{"formula": "SmPdP", "sg": "P63/mmc, hexagonal", "xc": "DFT-r2SCAN", "zz component of the P electric-field-gradient tensor in its principal axis system [×10²¹ V/m²]": -2.72, "EFG asymmetry parameter η at the P site": 0.00}
{"formula": "Tl2ScInF6", "sg": "R-3, rhombohedral", "xc": "DFT-r2SCAN", "zz component of the Tl electric-field-gradient tensor in its principal axis system [×10²¹ V/m²]": -0.38, "EFG asymmetry parameter η at the Tl site": 0.00, "zz component of the Sc electric-field-gradient tensor in its principal axis system [×10²¹ V/m²]": -0.72, "EFG asymmetry parameter η at the Sc site": 0.00, "Sc quadrupolar coupling magnitude [MHz]": 3.84, "highest-frequency Sc NQR line [MHz]": 0.822}
{"formula": "ScMn5Ga7", "sg": "Imm2, orthorhombic", "xc": "DFT-r2SCAN", "zz component of the Sc electric-field-gradient tensor in its principal axis system [×10²¹ V/m²]": 1.54, "EFG asymmetry parameter η at the Sc site": 0.09, "Sc quadrupolar coupling magnitude [MHz]": 8.21, "highest-frequency Sc NQR line [MHz]": 1.76}
{"formula": "MoNi5Pt6", "sg": "Immm", "xc": "DFT-r2SCAN", "zz component of the Mo electric-field-gradient tensor in its principal axis system [×10²¹ V/m²]": 1.15, "Mo quadrupolar coupling magnitude [MHz]": 0.613, "highest-frequency Mo NQR line [MHz]": 0.182}
{"formula": "Ba2ZnN", "sg": "Pnma, orthorhombic", "xc": "r²SCAN+rVV10", "zz component of the Zn electric-field-gradient tensor in its principal axis system [×10²¹ V/m²]": -16.0, "EFG asymmetry parameter η at the Zn site": 0.00, "Zn quadrupolar coupling magnitude [MHz]": 47.2, "highest-frequency Zn NQR line [MHz]": 14.2, "zz component of the N electric-field-gradient tensor in its principal axis system [×10²¹ V/m²]": -1.38, "EFG asymmetry parameter η at the N site": 0.93}
{"formula": "LiSr2Pt2Al", "sg": "Ibam, orthorhombic", "xc": "DFT-r2SCAN", "zz component of the Li electric-field-gradient tensor in its principal axis system [×10²¹ V/m²]": -0.07, "EFG asymmetry parameter η at the Li site": 0.80, "Li quadrupolar coupling magnitude [MHz]": 0.065, "highest-frequency Li NQR line [MHz]": 0.036, "zz component of the Sr electric-field-gradient tensor in its principal axis system [×10²¹ V/m²]": 1.52, "EFG asymmetry parameter η at the Sr site": 0.35}
{"formula": "Sc8MgNi2", "sg": "C2/m, monoclinic", "xc": "DFT-r2SCAN", "zz component of the Mg electric-field-gradient tensor in its principal axis system [×10²¹ V/m²]": 0.86, "EFG asymmetry parameter η at the Mg site": 0.08, "Mg quadrupolar coupling magnitude [MHz]": 4.14, "highest-frequency Mg NQR line [MHz]": 1.24, "zz component of the Ni electric-field-gradient tensor in its principal axis system [×10²¹ V/m²]": 6.83, "EFG asymmetry parameter η at the Ni site": 0.16}
{"formula": "Y2Ru2Zn15", "sg": "R-3m", "xc": "DFT-r2SCAN", "zz component of the Y electric-field-gradient tensor in its principal axis system [×10²¹ V/m²]": -1.81, "EFG asymmetry parameter η at the Y site": 0.00, "zz component of the Ru electric-field-gradient tensor in its principal axis system [×10²¹ V/m²]": 3.87, "EFG asymmetry parameter η at the Ru site": 0.00, "Ru quadrupolar coupling magnitude [MHz]": 43.0, "highest-frequency Ru NQR line [MHz]": 12.9}
{"formula": "LaMg7Cu5", "sg": "Imm2", "xc": "DFT-r2SCAN", "zz component of the La electric-field-gradient tensor in its principal axis system [×10²¹ V/m²]": 4.46, "EFG asymmetry parameter η at the La site": 0.10, "La quadrupolar coupling magnitude [MHz]": 22.2, "highest-frequency La NQR line [MHz]": 4.75}
{"formula": "C10H11NO4S", "sg": "P-1, triclinic", "xc": "r²SCAN+rVV10", "zz component of the N electric-field-gradient tensor in its principal axis system [×10²¹ V/m²]": -2.55, "EFG asymmetry parameter η at the N site": 0.01, "N quadrupolar coupling magnitude [MHz]": 1.26, "highest-frequency N NQR line [MHz]": 0.948, "zz component of the S electric-field-gradient tensor in its principal axis system [×10²¹ V/m²]": -27.7, "EFG asymmetry parameter η at the S site": 0.54}
{"formula": "C15H12N2OS", "sg": "P-1, triclinic", "xc": "r²SCAN+rVV10", "zz component of the O electric-field-gradient tensor in its principal axis system [×10²¹ V/m²]": 12.9, "EFG asymmetry parameter η at the O site": 0.33, "O quadrupolar coupling magnitude [MHz]": 7.99, "highest-frequency O NQR line [MHz]": 2.35, "zz component of the S electric-field-gradient tensor in its principal axis system [×10²¹ V/m²]": 15.0, "EFG asymmetry parameter η at the S site": 0.60}
{"formula": "Na2ReH9", "sg": "Pnma, orthorhombic", "xc": "DFT-r2SCAN", "zz component of the Re electric-field-gradient tensor in its principal axis system [×10²¹ V/m²]": 2.35, "EFG asymmetry parameter η at the Re site": 0.78, "Re quadrupolar coupling magnitude [MHz]": 110, "highest-frequency Re NQR line [MHz]": 30.2}